DFT results

Q: What does r2SCAN meta-GGA give for BaSF (space group C2/m)?
A: The ΔH<sub>f</sub> is -2.94 eV/atom.

Q: What does r2SCAN+rVV10 give for B<sub>4</sub>CN<sub>4</sub> (space group P-3m1)?
A: The ΔH<sub>f</sub> is -1.25 eV/atom.

Q: What does r2SCAN meta-GGA give for Ba5Ca2Rh3 (space group Cmc21)?
A: The ΔH<sub>f</sub> is -0.21 eV/atom.

Q: What does r2SCAN meta-GGA give for Ni<sub>2</sub>PdSi<sub>2</sub> (space group P4/mbm)?
A: The ΔH<sub>f</sub> is -0.51 eV/atom.

Task: estimate the r2SCAN meta-GGA result for LaIrCuIn<sub>5</sub> (space group Imm2).
Answer: ΔH<sub>f</sub> -0.38 eV/atom

Q: What does rSCAN give for Sc<sub>3</sub>RhAl<sub>3</sub>Si<sub>2</sub> (space group P-62m) (remark: doubtful: it includes the strain energy of another functional's geometry)?
A: The ΔH<sub>f</sub> is -0.93 eV/atom.

Task: estimate the r2SCAN+U result for KFeF4 (space group Cmcm).
Answer: ΔH<sub>f</sub> -2.84 eV/atom

Q: What does r2SCAN meta-GGA give for Rb<sub>2</sub>Nb<sub>3</sub>O<sub>5</sub>Cl<sub>7</sub> (space group C2/c)?
A: The ΔH<sub>f</sub> is -2.33 eV/atom.

Task: estimate the DFT (PBEsol) result for FeCoPt (space group P6<sub>3</sub>/mmc).
Answer: ΔH<sub>f</sub> -0.08 eV/atom

Task: estimate the HSE06 hybrid DFT result for ordered RbAl<sub>0.25</sub>Ga<sub>0.75</sub>Si<sub>0.5</sub>Ge<sub>0.5</sub> (space group Imm2).
Answer: ΔH<sub>f</sub> -0.12 eV/atom

Task: estimate the r2SCAN+D4 result for orthorhombic germanium(II) sulfide (space group Pnma).
Answer: ΔH<sub>f</sub> -0.27 eV/atom
As measured, it has a formation enthalpy of -0.358 eV/atom (298 K).

Task: estimate the SevenNet-l3i5 (machine-learned potential) result for LaCo<sub>2</sub>BC (space group I4mm).
Answer: ΔH<sub>f</sub> -0.37 eV/atom